intermetallic TiNiCuAl (P6_3mc); GGA-PBEsol; lowest optical phonon at the zone centre (negative if imaginary) 110.1 cm⁻¹; resistivity from phonons at 300 K (in the basal plane) 44.61 μΩ cm; resistivity from phonons at 300 K (along c) 82.19 μΩ cm; electron-phonon coupling constant λ 0.323; electrons' mean free path at 300 K 4.326 nm
tristrontium tungstate (Sr3WO6) (C2/m), hole carriers; r²SCAN + spin-orbit coupling; Seebeck coefficient at 900 K (doping 1e+18 per cm³) 856 μV/K; Seebeck coefficient at 900 K (doping 1e+19 per cm³) 658 μV/K; Seebeck coefficient at 900 K (doping 1e+20 per cm³) 460 μV/K; Seebeck coefficient at 900 K (doping 1e+21 per cm³) 267 μV/K
rubidium selenide (Rb2Se5) (P2_12_12_1); r²SCAN+rVV10; computed least direct gap 1.11 eV
PS2Se2Tl (C2), lattice parameters set to InPS2Se2 values; r²SCAN; computed smallest direct gap 1.159 eV
hexagonal La(0001)/LiNbO3(11-20) interface; r²SCAN+rVV10 with HSE06 band edges (remark: this method failed a lab check: a barrier's change between two metals on one substrate); electron barrier 0.44 eV; hole barrier 4.60 eV
titanium platinum selenide (TiPtSe4), titanium-site niobium (Nb_Ti) in a sheet, sublattice concentration 1/6; GGA-PBEsol; computed widest gap near the Fermi level 0.545 eV; computed gap between filled and empty levels 0.000 eV
strontium cobalt molybdenum oxide (Sr2CoMoO6) (P2_1/c); HSE; computed least direct gap 2.62 eV
vanadium selenide (VSe4) (C2/c), temperature: 300 K; r²SCAN+rVV10; median speed (heat carriers along the best direction) 2.3 km/s; median lifetime (heat carriers along the best direction) 14 ps